Computed values

Q: What does r2SCAN+rVV10 give for amorphous Si oxynitride with 73% N (remark: a learned potential made the glass)?
A: The Cahill-Pohl minimum thermal conductivity at room temperature is 1.5 W/(m K), the Cahill–Pohl κ<sub>min</sub>(T → ∞) is 2.2 W/(m K), the longitudinal speed of sound is 9.27 km/s and the transverse elastic wave velocity is 5.24 km/s.

Q: What does DFT-r2SCAN give for orthorhombic diruthenium trisilicide (space group No. 60)?
A: The mean phonon frequency ⟨ω⟩ for Ru atoms is 223 cm^-1 and the mean phonon frequency ⟨ω⟩ for Si atoms is 316 cm^-1.

Q: What does DFT-r2SCAN give for MgPt2 (space group Pnma)?
A: The Bader volume averaged over Mg sites is 5.0 Å3 and the Bader volume averaged over Pt sites is 20.5 Å3.

Task: estimate the r2SCAN+U result for trigonal MnAs<sub>2</sub>O<sub>6</sub> (space group No. 162) (for T = 600 K).
Answer: 3rd-order/2nd-order force ratio in percent for thermal displacements with classical statistics 15, four-phonon percentage of the total scattering rate of heat-carrying phonons 10 and percentage contribution of tunneling to thermal conductivity 7

Task: estimate the DFT-r2SCAN result for tetragonal Ga<sub>4</sub>CN<sub>2</sub>O (space group No. 121).
Answer: static ε<sub>r</sub> 11.4

Q: What does DFT-r2SCAN give for orthorhombic La<sub>3</sub>CuO (space group No. 62)?
A: The ΔE<sub>f</sub> is -1.28 eV per atom.

Task: estimate the r2SCAN+rVV10 result for Ag2CuTaTe4 (space group P-42m).
Answer: E<sub>hull</sub> 0.0 meV atom⁻¹, cohesive energy (E<sub>coh</sub>) 3.85 eV per atom, mass per unit volume 6.79 g/cm3 and DFT+SOC formation energy -0.242 eV per atom

Q: What does r2SCAN+rVV10 give for a substitutionally disordered alloy of Sb<sub>0.255</sub>In<sub>0.745</sub>P (space group No. 216) (remark: The cell didn't keep the structure that is given, since its atoms moved up to 1.5 Å from their sites, so its values are those of a distorted form)?
A: The ΔE<sub>f</sub> is -0.11 eV per atom.